First-principles data

InLa6Sb (P4/mmm); r2SCAN; energy above hull (E_hull): 51 meV/atom; cohesive energy: 4.12 eV/atom; N(E_F): 1.19 per eV per atom; γ_band: 22.40 mJ/(mol K²); density: 6.92 g/cm³; formation enthalpy with spin-orbit coupling: -0.550 eV/atom
ZrTi3 (P63/mmc); PBEsol+DMFT at 600 K with a fixed double counting; relative DMFT spectral weight of the magnetic ions at the poorer gap edge (taken as 0 for no gap or a gap set by a wide band): 0.00 %; electronic heat capacity coefficient by DMFT: 13.76 mJ/(mol K²)